{"compound": "Rb2Bi2Se3O9F2", "space_group": "No. 8", "system": "conduction-band electrons", "method": "HSE06 + spin-orbit coupling", "highest power factor normalised by the relaxation time at 300 K [×10¹⁰ W/(m K² s)]": 3.6, "highest power factor normalised by the relaxation time at 600 K [×10¹⁰ W/(m K² s)]": 9.6, "highest power factor normalised by the relaxation time at 900 K [×10¹⁰ W/(m K² s)]": 14}
{"compound": "RuSi (ruthenium monosilicide)", "space_group": "No. 71", "method": "DFT-HSE06", "remark": "without LO-TO splitting", "ω_max(Γ) [cm^-1]": 506}
{"compound": "ordered Ta0.5Nb2.5Sb", "space_group": "No. 115", "method": "DFT-r2SCAN", "Ta-site V_zz [×10²¹ V/m²]": -2.92, "quadrupole asymmetry parameter for tantalum": 0.00, "Ta NQCC (absolute value) [MHz]": 224, "highest Ta NQR frequency [MHz]": 48.0, "Sb-site V_zz [×10²¹ V/m²]": -0.91, "quadrupole asymmetry parameter for antimony": 0.85}
{"compound": "CrMg2O4", "space_group": "No. 227", "method": "r2SCAN+U", "density ρ [g/cm3]": 3.84, "formation energy ΔE_cp relative to the most competing phases [meV atom⁻¹]": 80}
{"compound": "PdMg2", "space_group": "No. 140", "method": "DFT-r2SCAN", "ΔE_f [eV per atom]": -0.53}
{"compound": "ZnMnSr2O2S2", "space_group": "No. 156", "method": "LDA+U", "electron effective mass [m₀]": 0.25}
{"compound": "Sr3Co2CmO8", "space_group": "No. 8", "method": "DFT-HSE06", "calculated bandgap energy [eV]": 0.00}
{"compound": "Co2K3O4", "space_group": "No. 15", "method": "r2SCAN+U shifted to the HSE06 gap", "calculated blueshift of the absorption onset from the bandgap [eV]": 0.09, "photon energy hν at the 10 per micron onset of direct absorption [eV]": 2.72, "direct absorption coefficient at 589 nm [per μm]": 0.00, "ideal solar conversion efficiency of a 0.5 micron thick PV cell without phonon-assisted absorption [%]": 8.4}
{"compound": "Cr3W2N5", "space_group": "No. 187", "method": "PET-OMat-S (machine-learned potential)", "bulk modulus [GPa]": 189}
{"compound": "Ga3AlO6", "space_group": "R-3", "system": "Mg on Al's site", "method": "DD-RSH-CAM", "emission FWHM at 300 K for electron capture in charge state 0 [eV]": 0.81}
{"compound": "Co2MnSi(111)/MgO2H2(0001) junction", "method": "r2SCAN+rVV10", "minimum atom–atom distance between film and substrate [Å]": 2.07, "dipole potential step across the interface [eV]": 3.21}
{"compound": "Ag2BaS2", "space_group": "No. 62", "method": "DFT-r2SCAN", "formation energy relative to the convex hull [meV atom⁻¹]": 24, "E_coh per atom [eV per atom]": 3.79, "density ρ [g/cm3]": 5.90}
{"compound": "Hf3ScC4", "space_group": "No. 13", "method": "DFT-r2SCAN", "R at λ = 450 nm [%]": 38, "R at λ = 550 nm [%]": 45, "R at λ = 633 nm [%]": 50, "R at λ = 650 nm [%]": 51}
{"compound": "ZnP4 (zinc tetraphosphide)", "space_group": "No. 92", "system": "phosphorus-site selenium, 8b site (0.01, 0.9, 0.13)", "method": "DFT-HSE06", "transition level ε(1−/1+) measured from the VBM [eV]": 1.17, "transition level ε(1−/1+) measured down from the CBM [eV]": 0.39}
{"compound": "PtGeS4", "space_group": "P2/m", "method": "r2SCAN+rVV10", "calculated bandgap energy [eV]": 1.24}
{"compound": "SnBe2SiP4", "space_group": "No. 82", "method": "DFT-r2SCAN", "largest electro-optic tensor element r_ij [pm/V]": 1.26, "maximum n³r [pm/V]": 36.2, "highest n³r normalized by the relative permittivity in the field direction [pm/V]": 3.29}
{"compound": "BaSrPdSi3", "space_group": "Fmmm", "method": "DFT-r2SCAN", "mean Bader atomic volume of barium [Å^3]": 26.4, "mean Bader atomic volume of strontium [Å^3]": 20.1, "mean Bader atomic volume of palladium [Å^3]": 27.1, "mean Bader atomic volume of silicon [Å^3]": 24.6}
{"compound": "P63/mmc MoSe2(0001) on R-3m CdCN2(01-12)", "method": "r2SCAN+rVV10 with HSE06 band edges", "VBO (MoSe2 relative to CdCN2) [eV]": 0.15, "CBO (MoSe2 relative to CdCN2) [eV]": -2.04}
{"compound": "InZn2Ag3", "space_group": "No. 59", "method": "DFT-r2SCAN", "In NQCC (absolute value) [MHz]": 60.9, "highest In NQR frequency [MHz]": 10.0}
{"compound": "RhNi3Y2As4", "space_group": "No. 115", "method": "DFT-r2SCAN", "closest Ni–As contact distance [Å]": 2.30, "closest Rh–As contact distance [Å]": 2.45, "closest Y–As contact distance [Å]": 3.12}
{"compound": "ThB6 (thorium hexaboride)", "space_group": "No. 221", "method": "DFT-r2SCAN", "bulk modulus [GPa]": 204}
{"compound": "TaHg2F6", "space_group": "No. 65", "method": "r2SCAN+rVV10", "R at λ = 450 nm [%]": 36, "R at λ = 550 nm [%]": 37, "R at λ = 633 nm [%]": 38, "R at λ = 650 nm [%]": 38}
{"compound": "CaNa2GeCl6", "space_group": "No. 146", "method": "DFT-PBEsol", "Debye temperature from elastic constants [K]": 239.1}
{"compound": "CuRhRaH6", "space_group": "No. 57", "method": "DFT-r2SCAN", "calculated bandgap energy [eV]": 0.46}